Nb3SeTe8 (space group C2/m) / MS-PBEl / density of states N(E) averaged over approximately E_F ± 0.4 eV: 0.651 states/eV per atom